Compound; Symmetry; System; Functional; Remark; Result
LaScPt; P4/nmm; -; DFT-r2SCAN; -; "modulus of elasticity in shear 13.1 GPa; Young modulus 37.1 GPa; negative ratio of transverse to axial strain 0.42; density 8.42 g/cc; bulk modulus (K) 78.7 GPa; universal anisotropy index A^U 2.7"
amorphous Ga28Sb12Se60; -; -; r2SCAN with HSE06's shift; a learned potential made the glass; index of refraction (n) for 1550 nm light 2.751
Sr2In5Sn4; C2/m; -; DFT-r2SCAN; -; DOS at E_F with SOC 0.38 per eV per atom
rhombohedral Ba2BiTaO6; -; Li replacing Ta (LiTa), 1 in 4; DFT-PBEsol; doubtful; "total magnetic moment per cell 0.123 μB; largest single-site spin moment (m_max) 0.012 μB"
ScGeTaO6; P4_2nm; -; DFT-r2SCAN; -; "E_above_hull 57 meV atom⁻¹; cohesive energy 6.53 eV per atom; density 6.64 g/cc; spin-orbit-corrected formation energy per atom -2.868 eV per atom"
V4Mo2Cr3; P-3m1; -; DFT-r2SCAN; -; "CIE L* 82; color coordinate a* 0.00; b* (CIELAB color) 2; CIELAB chroma 2"
Rb2HfBrI5; I4mm; on the lattice of Cs2HfBrI5; DFT-r2SCAN; without LO-TO splitting; highest Γ-point phonon frequency 191 cm^-1
η-AuSn4; Ccce; started as Aea2; DFT (LDA); -; DOS near E_F (about ±0.2 eV) 0.450 states/eV per atom
MnInCr2O6; P1; -; r2SCAN+U and HSE06; signs depend on the cell's orientation; "d21 -0.5 pC/N; d22 0.8 pC/N; d23 -0.7 pC/N; d24 0.3 pC/N; d25 1.2 pC/N; d26 4.4 pC/N"
AgZnGaS3; Cm; vacancy on the Ga sublattice (VGa); r2SCAN with HSE06 band edges; -; "triple acceptor level (-2/-3) above E_v 1.66 eV; triple acceptor level (-2/-3) below E_c 0.27 eV"
Sr3MgIn2; P4/mmm; -; DFT-r2SCAN; -; "d_NN(Sr–In) 3.50 Å; d_NN(Sr–Mg) 3.63 Å"
AlSnO(BO3); Pnma; -; DFT-r2SCAN; -; "√⟨u²⟩ per Cartesian component for Al at 0 K 0.043 Å; √⟨u²⟩ per Cartesian component for Sn at 0 K 0.035 Å; √⟨u²⟩ per Cartesian component for B at 0 K 0.051 Å; √⟨u²⟩ per Cartesian component for O at 0 K 0.052 Å"